T2-Ta$_{5}$SiB$_{2}$ [I4/mcm] was studied in r²SCAN, where its minimum coincidence cell area A$_{min}$ on AlN(0001) for misfit up to 2% equals 67 Å² and its misfit strain for the best simple lattice match to AlN(0001) equals 13.4 %.